First-principles data

Al3LaO7Sr (Cmm2); r²SCAN; largest linear electro-optic coefficient: 0.36 pm/V; (n³r)_max: 1.96 pm/V; max. EO figure of merit n³r/ε_r (ε_r parallel to the field): 0.20 pm/V
1T-SiTe2 (P-3m1), on the lattice of AsTe2; r²SCAN; ρλ along the c-axis: 9.431 10⁻¹⁶ Ω m²
CaGe4In3 (P2/c); r²SCAN; theoretical density: 5.67 g/cm3; energy above the convex hull of competing phases: 70 meV per atom; cohesive energy per atom: 3.26 eV per atom; D(E_F): 0.21 per eV per atom
AlBS4Zn (I-4); r²SCAN; ω_LO,max: 681 cm^-1
Ca3Au7Sn3 (P63/m); r²SCAN; ΔH_f: -0.58 eV per atom
BiLa5Pt2 (I4/mcm); r²SCAN; average volume per atom: 30.5 Å3/atom
PRh2SiYb (I4mm); r²SCAN; calculated band-gap energy (incl. SOC): 0.00 eV
Al2CuPd (P4/mmm); r²SCAN; modulus of rigidity (G): 58.8 GPa; modulus of elasticity: 157 GPa; ν: 0.33; theoretical density: 6.84 g/cm3; K: 155 GPa; A_U: 3.1
BaCu2S3SeSn (P1), holes; r2SCAN + SOC (remark: The undoped crystal's own electrons and holes change the coefficient by 10 μV/K or more up to 10¹⁸ per cm³ at 900 K, and the second set's often at heavier doping and lower temperature too. Those values hang on the gap, and on giving electrons and holes the same relaxation time. r2SCAN usually makes a gap too narrow. HSE06 gives these bands a gap of 1.97 eV); absolute Seebeck coefficient S(T = 300 K) at doping level N = 1e+18 cm⁻³: 601 μV K⁻¹; absolute Seebeck coefficient S(T = 300 K) at doping level N = 1e+19 cm⁻³: 405 μV K⁻¹; absolute Seebeck coefficient S(T = 300 K) at doping level N = 1e+20 cm⁻³: 227 μV K⁻¹; absolute Seebeck coefficient S(T = 300 K) at doping level N = 1e+21 cm⁻³: 94 μV K⁻¹
IrO4Sr (Cmc2_1); r²SCAN; energy above the convex hull: 64 meV per atom; cohesive energy per atom: 4.95 eV per atom; theoretical density: 7.19 g/cm3; formation energy with SOC: -1.587 eV per atom
Cr3(P2O7)2 (P-1); HSE; calculated E_g: 2.64 eV
CrFeO6Y2 (P2_1/c); r2SCANh; calculated E_g: 2.91 eV
BeCdO4Sn (I-4); HSE; calculated E_g: 3.26 eV
CaF8Mg2Sr (I-4), F vacancy (V_F); DD-RSH-CAM (remark: From another starting structure this defect rearranged the whole cell, so a lower form exists, its energies are upper limits, and its levels may be wrong); donor level (+1/0) above E_v: 10.76 eV; donor level (+1/0) below E_c: 2.71 eV; acceptor level (0/-1) above E_v: 10.80 eV; acceptor level (0/-1) below E_c: 2.68 eV
O4SSr (P2_1/c); r²SCAN; m_h* (⊥ ab plane): 4.8 mₑ; hole eff. mass (b direction): 9.3 mₑ; hole effective mass along a: 20 mₑ
MgO4Ti2 (Fd-3m); GGA-PBEsol; theoretical density: 4.09 g/cm3; energy above the convex hull of competing phases: 42 meV per atom; D(E_F): 0.62 per eV per atom [expt.: density = 4.05 g/cm³ (spinel, pycnometry)]
Mg2Rh4SnGe (P4/mmm); r²SCAN; Ge quadrupolar coupling magnitude: 2.06 MHz; frequency of the uppermost Ge NQR line: 0.344 MHz
AlAuCa (Pnma), (001) surface, terminated by Ca over Au; r²SCAN; outward displacement of the outermost Ca atoms relative to the slab centre: 0.02 angstrom
GaNZr3 (Cmcm); r²SCAN; plasma frequency: 3.83 eV; Fermi-surface rms average of v_F: 4.37 ×10⁵ m/s; product of electrical resistivity ρ and carrier mean free path λ: 15.4 ×10⁻¹⁶ Ω m²; ω_p,min: 2.17 eV; maximum plasma frequency: 5.35 eV; ρλ product along the best axis: 8.42 ×10⁻¹⁶ Ω m²
Ba2Fe2O5 (Imma); r²SCAN; Néel temperature: 663 K; mean-field transition temperature T_MF: 1180 K; θ_CW: -1120 K; energy span of the magnon dispersion: 153 meV; largest spin-wave velocity: 45 km/s; min. magnon speed: 31 km/s
AuGaPt2 (P4/mmm); r²SCAN; Fermi-level DOS projected onto Pt 5d orbitals (per eV per Pt atom): 0.19; Fermi-level DOS projected onto Au 5d orbitals (per eV per Au atom): 0.098; Fermi-level DOS projected onto Ga 4s orbitals (per eV per Ga atom): 0.018; Fermi-level DOS projected onto Ga 4p orbitals (per eV per Ga atom): 0.19
Rb3WO3F3 (R3); r²SCAN; m_n* parallel to the (001) plane: 3.0 mₑ; electron effective mass along the c axis: 7.1 mₑ
BCoTi (P-62m); r²SCAN; ΔH_f: -0.68 eV per atom
Ca5Pt2 (C2/c); AM05; electronic density of states near the Fermi level (within about 0.4 eV): 0.531 states/eV per atom
Nb4O5 (P4_2/nmc); r²SCAN; theoretical density: 7.02 g/cm3; energy above the convex hull of competing phases: 14 meV per atom; cohesive energy per atom: 6.85 eV per atom
wurtzite CoO (P6_3mc), T = 300 K; r2SCAN+U; lattice thermal conductivity: 55 W/m-K; phonon thermal conductivity of the isotopically pure crystal: 55 W/m-K; lattice thermal conductivity including grain-boundary scattering (100 nm grains): 26 W/m-K; thermal diffusivity α (lattice only): 20 mm²/s; constant-volume heat capacity: 2.77 MJ/(m³ K); heat-capacity-weighted mean anharmonic linewidth relative to frequency (%): 0.66
Ag3Co5 (P1); HSE (remark: doubtful: the cells may be in different spin or electronic states, so their differences needn't come from the stated change); electronic density of states near the Fermi level (within about 0.4 eV): 0.290 states/eV per atom; spin polarization P close to the Fermi level: -24.63 %; largest local spin magnetic moment μ_spin: 2.216 Bohr magnetons
monazite-type O4SeSr, holes; r2SCAN + SOC (remark: The holes are so heavy that they may hop rather than move in bands, which the calculation assumes); absolute Seebeck coefficient S(T = 300 K) at doping level N = 1e+18 cm⁻³: 770 μV K⁻¹; absolute Seebeck coefficient S(T = 300 K) at doping level N = 1e+19 cm⁻³: 572 μV K⁻¹; absolute Seebeck coefficient S(T = 300 K) at doping level N = 1e+20 cm⁻³: 373 μV K⁻¹; absolute Seebeck coefficient S(T = 300 K) at doping level N = 1e+21 cm⁻³: 175 μV K⁻¹
Al4MgNi (Pmma); r²SCAN; modulus of rigidity (G): 59.2 GPa; modulus of elasticity: 146 GPa; ν: 0.24; theoretical density: 3.27 g/cm3; K: 92.8 GPa; A_U: 0.14
beta-Mg24Y5; GGA-PBEsol; theoretical density: 2.44 g/cm3; energy above the convex hull of competing phases: 7 meV per atom; D(E_F): 0.70 per eV per atom
K2S2 (P-62m); r2SCAN+rVV10; calculated minimum direct energy gap: 2.11 eV
Ba2La3NbO15Ti3 (P3c1); HSE; calculated E_g: 4.51 eV